{"compound": "CuAl3P2Se2", "space_group": "P-4m2, No. 115", "system": "Al 2p3/2 core level", "method": "HSE06", "binding energy from the valence band top [eV]": 73.26}
{"compound": "WMoS4", "space_group": "Amm2", "system": "S 2p core level, reference: 2H-TaS2, in space group 194", "method": "r2SCAN", "binding energy from the valence band top [eV]": 161.93, "binding energy shift [eV]": 1.12, "initial state part of the shift [eV]": 0.83, "screening part of the shift [eV]": 0.29}
{"compound": "Sr2MgGe2O7 melilite", "system": "Mg 2p3/2 core level", "method": "HSE06", "binding energy from the valence band top [eV]": 46.13}
{"compound": "orthorhombic silicon disulfide", "system": "S 2p core level, reference: 2H-TaS2, in space group 194", "method": "r2SCAN", "binding energy from the valence band top [eV]": 161.46, "binding energy shift [eV]": 0.65, "initial state part of the shift [eV]": -0.62, "screening part of the shift [eV]": 1.27}
{"compound": "La3Cu3Sb4", "space_group": "I-43d, No. 220", "system": "Sb 3d core level, reference: antimony, in space group 166", "method": "r2SCAN", "binding energy from the valence band top [eV]": 527.23, "binding energy shift [eV]": -0.97, "initial state part of the shift [eV]": -1.24, "screening part of the shift [eV]": 0.26}
{"compound": "CuPN2", "space_group": "I-42d", "system": "Cu 2p core level, reference: copper, in space group 225", "method": "r2SCAN", "binding energy from the valence band top [eV]": 932.08, "binding energy shift [eV]": -0.62, "initial state part of the shift [eV]": -2.12, "screening part of the shift [eV]": 1.50}
{"compound": "scottyite (BaCu2Si2O7)", "system": "Si 2p3/2 core level", "method": "HSE06", "binding energy from the valence band top [eV]": 98.79}
{"compound": "ordered ZnTe0.125Se0.875", "space_group": "F-43m, No. 216", "system": "Se 3d core level, reference: 2H-NbSe2, in space group 194", "method": "r2SCAN", "binding energy from the valence band top [eV]": 53.62, "binding energy shift [eV]": 0.52, "initial state part of the shift [eV]": -0.23, "screening part of the shift [eV]": 0.75}